[DFT (r2SCAN)] Co13Ni10B6 (Fm-3m): magnetic moment per atom = 0.80 μ_B/atom
[DFT (r2SCAN)] YZrMn4Ge4 (P4/mmm): magnetic moment per atom = 0.00 μ_B/atom
[DFT (r2SCAN)] CaTa2Re2Ru45Os6 (P-6m2): magnetic moment per atom = 0.00 μ_B/atom
[r2SCAN+rVV10] Ba2Pd2Al (R-3m): magnetic moment per atom = 0.15 μ_B/atom